DFT results

Calculations on LiV3Au2H4 (space group No. 123) with DFT-PBEsol yield a total magnetic moment per formula unit of 0.00 μB.

With DFT-r2SCAN, we obtain for Na2Sr4(O2)5 (space group No. 12) a magnetic moment of 0.00 μB/formula unit.

With PBEsol+SOC, we obtain for CoFe2 (space group No. 63) (remark: doubtful) a magnetic moment of 2.18 μB/formula unit.

With DFT-r2SCAN, we obtain for NaNp2F9 (space group No. 62) a total spin moment of 6.0 μB/formula unit.

Calculations on YCu2Zn9 (space group I41/amd) with DFT-r2SCAN yield a magnetic moment per formula unit of 0.00 μB.

With DFT-PBE, we obtain for PdAu3Hg2Tl (space group No. 166) a magnetic moment of 0.00 μB per formula unit.

With DFT-PBEsol, we obtain for Ca2BN2Cl (space group No. 62) a total spin moment per formula unit of 0.00 μB.

With DFT-HSE06, we obtain for Co5Ni (space group No. 123) (remark: doubtful: the run may have ended in a false, metastable or unconverged electronic or spin state) a magnetic moment of 10.42 μB/formula unit.

With r2SCAN+U+rVV10, we obtain for NaPbMnCl6 (space group No. 5) a net moment of 4.00 μB/formula unit.

Calculations on Sr3Fe2CuO8 (space group No. 47) with DFT-r2SCAN (remark: other calculations of this phase find no net moment) yield a magnetic moment of 8.11 μB per formula unit.

With DFT-PBEsol, we obtain for MnZn4 (space group No. 229) (remark: not the ground state) a magnetic moment of 0.00 μB per formula unit.

Calculations on ZrPtCoAl (space group No. 216) with HISS (remark: not the ground state) yield a M_tot of 2.0 μB per formula unit.

Calculations on NaBaLaH6 (space group P3) with r2SCAN+rVV10 yield a magnetic moment of 0.00 μB/formula unit.

Calculations on PdNi2 (space group No. 194) with DFT-PBE (remark: another spin order may be lower) yield a net magnetic moment of 1.68 μB per formula unit.

Calculations on MnF3 (space group Pm-3m) with optB88-vdW yield a magnetic moment of 4.0 μB/formula unit.

With r2SCAN+rVV10, we obtain for LaVSb3 (space group No. 57) a magnetic moment of 0.00 μB per formula unit.

With DFT-r2SCAN, we obtain for FeIr2Ga4 (space group No. 12) (remark: another spin order may be lower) a total magnetic moment of 2.51 μB/formula unit.

With DFT-r2SCAN, we obtain for MnZnAl2 (space group No. 139) a magnetic moment of 0.00 μB/formula unit.

With MS2, we obtain for FeCoPtNi (space group No. 47) a magnetic moment of 5.87 μB/formula unit.

Calculations on CaV2O5 (space group No. 63) with DFT-r2SCAN yield a total spin moment of 0.00 μB/formula unit.

With optB86b-vdW+SOC, we obtain for Fe3PdN (space group No. 221) a total spin moment per formula unit of 8.07 μB.

Calculations on CuCo3Au3In3 (space group No. 156) with v2-sregTM (remark: another spin order may be lower) yield a magnetic moment of 3.03 μB/formula unit.

With r2SCAN+rVV10, we obtain for MgBe3(CO3)4 (space group No. 5) a total magnetic moment of 0.00 μB per formula unit.

With DFT-r2SCAN, we obtain for BaYCuCoO5 (space group No. 129) a magnetic moment per formula unit of 0.00 μB.